First-principles data

* TiTeBr (Pm): r2SCAN density 4.94 g/cm³, energy above competing phases 64 meV/atom, cohesive energy 3.83 eV/atom
* ThO(CO3) (P-6m2): r²SCAN+rVV10 density 5.21 g/cm³, cohesive energy 7.00 eV/atom
* BeCo2Ge2 (P-3m1, trigonal): r2SCAN density 7.54 g/cm³, energy above competing phases 82 meV/atom, cohesive energy 4.27 eV/atom, states at Fermi level 0.52 per eV per atom
* TiO(OH)2 (Cm): r²SCAN+rVV10 density 2.84 g/cm³, energy above competing phases 50 meV/atom, cohesive energy 5.20 eV/atom
* Mn2ReLiH6 (Fm-3m, cubic): r²SCAN+rVV10 density 6.52 g/cm³, cohesive energy 3.15 eV/atom
* NbTi2CN2 (P3m1, trigonal): PBEsol density 6.389 g/cm³, mean distance to the nearest neighbour 2.125 Å, lattice constant a 3.036 Å, lattice constant c 7.445 Å, mean distance from the Ti site to its 6 nearest neighbours 2.125 Å
* CsBi2CdO6 (P2), no spin: r²SCAN+rVV10 density 6.09 g/cm³, cohesive energy 3.63 eV/atom
* Rb5Lu(O2)4 (I-4): r2SCAN density 4.52 g/cm³, energy above competing phases 30 meV/atom, cohesive energy 3.73 eV/atom